HSE06 gives rhombohedral AlH6La (space group R-3m, no. 166) a computed band gap of 3.4 eV.